PtVO4 [I41md] / r2SCAN meta-GGA / V/N 10 A^3/atom
MnFePt2Ni7 [Cm] / DFT (PBEsol) / ΔEf 0.0 eV atom⁻¹
Ta4Sb [I4/m] / r2SCAN meta-GGA / R(450 nm) 57 % / R(550 nm) 53 % / R(633 nm) 51 % / R(650 nm) 51 %
Ba2Cu3AgO4 [C2/m] / MACE-MPA-0 (machine-learned potential) / V/N 18 A^3/atom